* K5Se3 (I4/m): r2SCAN D_calc 2.85 g cm⁻³, formation energy with respect to competing phases 8 meV atom⁻¹, crystal binding energy relative to isolated atoms 2.73 eV per atom
* Li2SnSiS4 (Cm): r²SCAN+rVV10 D_calc 2.93 g cm⁻³, formation energy with respect to competing phases 14 meV atom⁻¹, crystal binding energy relative to isolated atoms 4.00 eV per atom
* BaOsO5 (R32): r²SCAN+rVV10 D_calc 6.66 g cm⁻³, crystal binding energy relative to isolated atoms 5.35 eV per atom
* BiCdO2Cl (R-3m): r²SCAN+rVV10 D_calc 6.48 g cm⁻³, crystal binding energy relative to isolated atoms 3.42 eV per atom